Simulation summary

KVMoO6 in P21 was studied in HSE06, where its calculated smallest direct gap equals 3.84 eV.
Ba2GeSe4 in P2_1/m, No. 11 was studied in r2SCAN+rVV10, where its calculated smallest direct gap equals 1.81 eV.
barium chloride iodide in P4/nmm, No. 129 was studied in r²SCAN, where its calculated smallest direct gap equals 4.12 eV.
AgGa3Te5 in P1 was studied in HSE06, where its calculated smallest direct gap equals 1.54 eV, its theoretical density equals 5.63 g/cm^3 and its energy relative to competing phases equals -3 meV per atom.
Ag3Na2Sb5Te10 in C2/m, No. 12 was studied in HSE06, where its calculated smallest direct gap equals 0.58 eV.
F6PaTl in R-3m, No. 166 was studied in HSE06, where its calculated smallest direct gap equals 5.49 eV and its theoretical density equals 5.47 g/cm^3.
silver(I) bromide in P4_2/mmc, No. 131 was studied in HSE06, where its calculated smallest direct gap equals 2.06 eV, its theoretical density equals 5.00 g/cm^3 and its energy relative to competing phases equals 106 meV per atom. Experimentally, AgBr (bromyrite, Fm-3m) has a density of 6.474 g/cm³. Experimentally, AgBr (phase not stated) has a smallest direct gap of 4.44 eV (4.2 K, exciton peak plus binding energy, optical absorption).
AlBiO3 in Pbcm, No. 57 was studied in r²SCAN, where its calculated smallest direct gap equals 3.73 eV.
BaCoO2 in P3_121, No. 152 was studied in r²SCAN, where its calculated smallest direct gap equals 0.88 eV.
Pb5Ta4O15 in R-3m was studied in HSE06, where its calculated smallest direct gap equals 3.46 eV, its calculated Eg (with SOC) equals 3.28 eV, its theoretical density equals 9.82 g/cm^3 and its energy relative to competing phases equals 107 meV per atom.
B2BaHfO6 in R-3c, No. 167 was studied in HSE06, where its calculated smallest direct gap equals 6.70 eV, its theoretical density equals 5.49 g/cm^3 and its energy relative to competing phases equals -35 meV per atom.
caesium hexafluorophosphate in R-3m, No. 166 was studied in HSE06, where its calculated smallest direct gap equals 10.00 eV.
Within HSE06, I6SnTh in P-31c, No. 163 is found to have a calculated smallest direct gap of 2.64 eV.
Within HSE06, magnesium imide in P4/nmm, No. 129 is found to have a calculated smallest direct gap of 3.27 eV.
thallous chloride in Cmcm, No. 63 was studied in HSE06, where its calculated smallest direct gap equals 3.06 eV. Experiment gives TlCl (CsCl structure, Pm-3m) a smallest direct gap of 3.41 eV (4.2 K, X6+ to X6-).
Within HSE06, Hf2N2Se in P-3m1, No. 164 is found to have a calculated smallest direct gap of 2.83 eV, a theoretical density of 10.31 g/cm^3 and an energy relative to competing phases of 16 meV per atom.
Within r2SCAN+rVV10, Na3Ca2TaO6 in Fddd is found to have a calculated smallest direct gap of 4.87 eV.
Within HSE06, AgCuI2 in P-4m2, No. 115 is found to have a calculated smallest direct gap of 2.41 eV, a theoretical density of 5.51 g/cm^3 and an energy relative to competing phases of 9 meV per atom.
Within HSE06, Mg2O8Te3 in C2/c, No. 15 is found to have a calculated smallest direct gap of 4.96 eV, a calculated Eg (with SOC) of 4.90 eV, a theoretical density of 4.84 g/cm^3 and an energy relative to competing phases of -28 meV per atom.
Within HSE06, F3GaH4N in Fm-3m, No. 225 is found to have a calculated smallest direct gap of 5.47 eV.
Within HSE06, Zr2RhIrBi2 in P-4m2 is found to have a calculated smallest direct gap of 1.38 eV.
CCa2F2N2 in P2_1/m, No. 11 was studied in HSE06, where its calculated smallest direct gap equals 5.85 eV and its theoretical density equals 2.61 g/cm^3.
Within HSE06, As2BaMgZn in P4_2/mmc, No. 131 is found to have a calculated smallest direct gap of 0.89 eV.
AlAuO3 in C2/m, No. 12 was studied in HSE06, where its calculated smallest direct gap equals 2.98 eV.